First-principles data

compound  space group  system  functional  remark  result
ordered Ba₀.₅Sr₀.₅O  R3̄m, #166  strontium-site thulium (TmSr)  r2SCAN with HSE06 band edges  further charges may be stable; 4f levels left out  (0/+) level relative to the valence band maximum 3.99 eV; (0/+) level's depth below the conduction band minimum 0.01 eV
amorphous InGaZnO₄  -  carbon interstitial (Cᵢ), mean of the individual site values  HSE06  this method failed its lab check; a learned potential made the glass; only 2 of 6 sites gave a value  (+/2+) level relative to the valence band maximum 3.02 eV; (+/2+) level's depth below the conduction band minimum -0.42 eV; (0/+) level relative to the valence band maximum 2.30 eV; (0/+) level's depth below the conduction band minimum 0.30 eV; (-/0) level relative to the valence band maximum 3.63 eV; (-/0) level's depth below the conduction band minimum -0.89 eV
Si (silicon)  -  substitutional aluminum complexed with substitutional indium (AlSi–InSi)  r2SCAN  -  (-/0) level relative to the valence band maximum 0.38 eV; (2-/-) level relative to the valence band maximum 0.91 eV
rutile germanium dioxide  P4₂/mnm, #136  germanium-site aluminum complexed with oxygen-site nitrogen (AlGe–NO)  PBE0  Al_Ge–N_O(+4) may not be converged; Al_Ge–N_O(+3) has rearranged away from the named sites  (3+/4+) level relative to the valence band maximum 1.12 eV
m-hafnium oxide  -  hafnium-site magnesium complexed with hafnium-site titanium (MgHf–TiHf)  r2SCAN  Mg_Hf–Ti_Hf(-4) may not be converged  (4-/3-) level relative to the valence band maximum 4.77 eV
YMgInS₄  Imma, #74  magnesium-site lithium (LiMg)  r2SCAN with HSE06 band edges  -  (0/3+) level relative to the valence band maximum 0.46 eV; (0/3+) level's depth below the conduction band minimum 1.26 eV; (-/0) level relative to the valence band maximum 0.61 eV; (-/0) level's depth below the conduction band minimum 1.11 eV
c-Zr3N4  I-43d  Ta on Zr's site  HSE06  -  (0/+) level relative to the valence band maximum 1.56 eV; (0/+) level's depth below the conduction band minimum 0.00 eV
β-molybdenum disilicide  -  silicon-site indium (InSi)  HSE06  -  (-/0) level relative to the valence band maximum 0.00 eV; (-/0) level's depth below the conduction band minimum 0.54 eV
Ag₂HgGeS₄  I4̄2m, #121  mercury-on-silver antisite (HgAg)  HSE06  -  (0/+) level relative to the valence band maximum 1.22 eV; (0/+) level's depth below the conduction band minimum 0.01 eV
Ge₃N₄ (germanium nitride)  P31c, #159  nitrogen-site sulfur (SN), Wyckoff 6c, x = 0.0, y = 0.68, z = 0.04  r2SCAN with HSE06 band edges  -  (-/+) level relative to the valence band maximum 3.10 eV
zinc-blende CdTe  F-43m  As on Te's site next to As on Te's site  r2SCAN  a lower state of As_Te–As_Te(+1) may be missing  (+/2+) level relative to the valence band maximum -0.16 eV
monoclinic lanthanum tantalate  -  oxygen vacancy (VO), 4e Wyckoff site, (x, y, z) = (0.16, -0.01, 0.14)  r2SCAN with HSE06 band edges  further charges may be stable  (+/2+) level relative to the valence band maximum 3.97 eV; (+/2+) level's depth below the conduction band minimum 1.06 eV; (0/+) level relative to the valence band maximum 4.30 eV; (0/+) level's depth below the conduction band minimum 0.73 eV